At the DFT (r2SCAN) level, Y2RuAgC [P4/mmm] shows an energy above the convex hull of 0.0 meV atom⁻¹, a cohesion energy of 5.44 eV/atom, a D(E_F) of 0.43 per eV per atom, a Sommerfeld constant without mass enhancement of 5.05 mJ/(mol K²) and a density ρ of 6.87 g cm⁻³.

According to DFT (r2SCAN), tetragonal Ti-Ta-Rh compound TiTaRh6 [P4/mmm, #123] has an energy above the convex hull of 0.0 meV atom⁻¹, a cohesion energy of 6.33 eV/atom, a D(E_F) of 0.56 per eV per atom, a Sommerfeld constant without mass enhancement of 10.56 mJ/(mol K²), a density ρ of 12.38 g cm⁻³ and an energy of formation including the spin-orbit interaction of -0.664 eV/atom.

According to DFT (r2SCAN), tetragonal V-Co-Ga compound V2Co9Ga [P4/mmm, #123] has an energy above the convex hull of 107 meV atom⁻¹, a cohesion energy of 4.59 eV/atom, a D(E_F) of 0.73 per eV per atom, a Sommerfeld constant without mass enhancement of 20.5 mJ/(mol K²) and a density ρ of 8.80 g cm⁻³.

At the DFT (r2SCAN) level, orthorhombic zirconium rhodium sulfide (Zr3RhS) [Cmcm, #63] shows an energy above the convex hull of 0.0 meV atom⁻¹, a cohesion energy of 6.21 eV/atom, a D(E_F) of 0.38 per eV per atom, a Sommerfeld constant without mass enhancement of 4.45 mJ/(mol K²) and a density ρ of 6.92 g cm⁻³.

According to DFT (r2SCAN), trigonal ytterbium zinc arsenide (YbZn2As2) [P-3m1, #164] has an energy above the convex hull of 0.0 meV atom⁻¹, a cohesion energy of 2.94 eV/atom, a D(E_F) of 0.14 per eV per atom, a Sommerfeld constant without mass enhancement of 1.65 mJ/(mol K²), a density ρ of 7.39 g cm⁻³ and an energy of formation including the spin-orbit interaction of -0.789 eV/atom.

According to DFT (r2SCAN), cubic Nb-Ga-Sn compound Nb6GaSn [Pm-3, #200] has an energy above the convex hull of 38 meV atom⁻¹, a cohesion energy of 5.80 eV/atom, a D(E_F) of 1.16 per eV per atom, a Sommerfeld constant without mass enhancement of 21.84 mJ/(mol K²), a density ρ of 8.63 g cm⁻³ and an energy of formation including the spin-orbit interaction of -0.216 eV/atom.

At the DFT (r2SCAN) level, monoclinic Hf-Rh-Ga compound Hf2RhGa2 [C2/m, #12] shows an energy above the convex hull of 66 meV atom⁻¹, a cohesion energy of 5.47 eV/atom, a D(E_F) of 0.47 per eV per atom, a Sommerfeld constant without mass enhancement of 5.55 mJ/(mol K²), a density ρ of 11.3 g cm⁻³ and an energy of formation including the spin-orbit interaction of -0.701 eV/atom.

According to DFT (r2SCAN), monoclinic La-Ir-Sn compound La4IrSn [P21/m, #11] has an energy above the convex hull of 66 meV atom⁻¹, a cohesion energy of 5.03 eV/atom, a D(E_F) of 0.72 per eV per atom, a Sommerfeld constant without mass enhancement of 10.14 mJ/(mol K²), a density ρ of 7.35 g cm⁻³ and an energy of formation including the spin-orbit interaction of -0.673 eV/atom.

At the DFT (r2SCAN) level, monoclinic barium lanthanum rhodium oxide (Ba2LaRhO6) [C2/m, #12] shows an energy above the convex hull of 0.0 meV atom⁻¹, a cohesion energy of 5.52 eV/atom, a D(E_F) of 0.39 per eV per atom, a Sommerfeld constant without mass enhancement of 9.1 mJ/(mol K²) and a density ρ of 6.52 g cm⁻³.

At the DFT (r2SCAN) level, orthorhombic Sr-Mg-Ni compound SrMg4Ni [Pmma, #51] shows an energy above the convex hull of 44 meV atom⁻¹, a cohesion energy of 2.29 eV/atom, a D(E_F) of 0.58 per eV per atom, a Sommerfeld constant without mass enhancement of 8.22 mJ/(mol K²) and a density ρ of 2.81 g cm⁻³.

According to r²SCAN+rVV10, orthorhombic silver rhenium bromide (Ag3ReBr8) [C222, #21] has an energy above the convex hull of 19 meV atom⁻¹, a cohesion energy of 2.83 eV/atom, a D(E_F) of 0.41 per eV per atom, a Sommerfeld constant without mass enhancement of 11.6 mJ/(mol K²), a density ρ of 5.69 g cm⁻³ and an energy of formation including the spin-orbit interaction of -0.377 eV/atom.

At the DFT (r2SCAN) level, orthorhombic scandium iridium germanide (Sc3IrGe3) [Pnma, #62] shows an energy above the convex hull of 20 meV atom⁻¹, a cohesion energy of 5.34 eV/atom, a D(E_F) of 0.45 per eV per atom, a Sommerfeld constant without mass enhancement of 7.42 mJ/(mol K²), a density ρ of 7.18 g cm⁻³ and an energy of formation including the spin-orbit interaction of -0.931 eV/atom.